DFT results

vdW-DF-cx run on NaPb3O6 [R3] finished: volume of the conventional unit cell (hexagonal axes) = 442.8 Å³, number of atoms in the cell = 30
r2SCAN+U run on Mn2VMoO6 [P1] finished: unit cell volume = 108.8 Å³, number of formula units Z = 1, volume per atom = 10.88 Å³
AM05 run on monoclinic CrP4 [#15] finished: cell volume V (Z = 4) = 287.4 Å³
r²SCAN run on monoclinic Cu12PdO4(PO4)3 [#8] finished: unit cell volume (Z = 2) = 748.8 Å³, volume per atom = 11.70 Å³
MACE-MPA-0 (machine-learned potential) run on AgInTe2 [R-3m] finished: volume of the unit cell (hexagonal axes) = 335.1 Å³, number of atoms in the cell = 12
PBEsol run on orthorhombic WTiO4 [#18] finished: unit-cell volume = 128.3 Å³, number of atoms in the cell = 12
r²SCAN run on L12 AgPt3 finished: cell volume V (4 atoms) = 62.60 Å³, volume per atom = 15.65 Å³
HSE06 run on triclinic Fe15O16 [#1] finished: conventional cell volume = 321.2 Å³, number of atoms in the cell = 31, volume per atom = 10.36 Å³
r2SCAN+U+rVV10 run on monoclinic Sr2CrCl6 [#14] finished: volume of the conventional unit cell (18 atoms) = 448.6 Å³, volume per atom = 24.92 Å³
r²SCAN run on tetragonal Ir3Co4Pt [#99] (remark: doubtful) finished: cell volume = 103.0 Å³, number of atoms in the cell = 8
r²SCAN run on monoclinic Na2MoO4 [#12] finished: unit-cell volume = 400.7 Å³, number of atoms in the cell = 28
PBE+D3(BJ) run on wurtzite ZnTe [#186] finished: volume of the unit cell (4 atoms) = 112.8 Å³, volume per atom = 28.21 Å³